First-principles data

| crystal | symmetry | functional | result |
|---|---|---|---|
| ilmenite-type SnCdO3 | - | r²SCAN | conventional cell volume (hexagonal axes) 390.1 Å³; number of atoms in the cell 30; volume per atom 13.00 Å³ |
| AlGa5As4Sb2 | #156 | N12 | cell volume V 293.5 Å³; number of formula units Z 1 |
| TaZn5 intermetallic | #189 | N12 | unit-cell volume (Z = 1) 88.24 Å³ |
| Ge(OH)Cl | C2/m | r2SCAN+rVV10 | unit cell volume (Z = 4) 246.1 Å³ |
| Na2FBr | P4/mmm | LDA | conventional cell volume (Z = 1) 76.97 Å³ |
| Ti3S5Te | #157 | rev-vdW-DF2 | conventional cell volume (Z = 1) 183.4 Å³; volume per atom 20.37 Å³ |
| SnSi3Ge4 | #121 | GFN1-xTB (tight binding) | volume of the unit cell 768.7 Å³; number of formula units Z 4 |
| Co3Ni2Si10 | I4/mmm | LAK | cell volume V 385.3 Å³; number of formula units Z 2 |